When Rb2KTmF6 (C2/m) is calculated with r²SCAN shifted to the HSE06 gap (remark: 4f levels left out), the onset of direct absorption at 1 per μm is 8.67 eV, the calculated onset above band gap is 0.16 eV, the onset of direct absorption at 10 per μm is 9.54 eV, the direct absorption at 589 nm is 0.00 per μm and the efficiency of an ideal solar cell 0.5 μm thick by direct absorption is 0.0 %.